Compound & Space group & Functional & Hull distance [meV per atom] & Cohesive energy Ec [eV per atom] & DOS at EF [per eV per atom] & Bare Sommerfeld coefficient [mJ/(mol K²)] & Crystal density [g/cm3] & ΔHf (incl. SOC) [eV per atom] \\
\hline
AgCuOTe & P4/nmm & DFT (r2SCAN) & 177 & 3.24 & 0.35 & 3.28 & 6.69 & -0.272 \\